r2SCAN run on pyrochlore Ca2Ir2O7, (111) slab, 3 O termination above O and, on the other side, 3 O termination above CaIr3 finished: mean E_surf = 1.29 J/m^2, azimuthally averaged mean surface stress (tensile > 0) = 0.5 N/m